DFT results

crystal	space group	functional	result
Rh2InP	Pmmn, #59	a learned potential, harmonic, on a structure that the potential relaxed and DFT didn't	upper-to-lower edge frequency ratio of the lowest phonon band gap (machine-learning potential, 1 if no gap) 1.17; zero-point vibrational energy (ZPVE) from a machine-learning interatomic potential 36.1 meV/atom; S_vib (298 K, MLIP) 127.2 J/(mol K)
NiRu7	Fm-3m, #225	PBEsol+DMFT	Sommerfeld coefficient 21.032 mJ/(mol K²)
Ir2PtNi	I-4m2, #119	PBEsol+DMFT	Sommerfeld coefficient 14.676 mJ/(mol K²)
Ni4InSb	Cmcm, #63	r²SCAN	energy above hull (E_hull) 27 meV/atom; E_coh 4.07 eV atom⁻¹; density of states at the Fermi level 0.55 per eV per atom; bare Sommerfeld coefficient 7.74 mJ/(mol K²); ρ 9.30 g/cc; formation energy E_f calculated with spin–orbit coupling (SOC) -0.139 eV atom⁻¹
ScRh2Pt	P4/mmm	PBEsol+DMFT	Sommerfeld coefficient 8.272 mJ/(mol K²)
Rh3CoRu4	P2/m, #10	PBEsol+DMFT	Sommerfeld coefficient 32.680 mJ/(mol K²)
Tl2AuSn3S8	R3m, #160	r2SCAN+rVV10	energy above hull (E_hull) 115 meV/atom; E_coh 3.46 eV atom⁻¹; density of states at the Fermi level 0.33 per eV per atom; bare Sommerfeld coefficient 10.8 mJ/(mol K²); ρ 5.23 g/cc; formation energy E_f calculated with spin–orbit coupling (SOC) -0.324 eV atom⁻¹
Ni2Ru3Rh6	P-1, #2	r²SCAN	energy above hull (E_hull) 64 meV/atom; E_coh 5.47 eV atom⁻¹; density of states at the Fermi level 1.16 per eV per atom; bare Sommerfeld coefficient 30.0 mJ/(mol K²); ρ 11.91 g/cc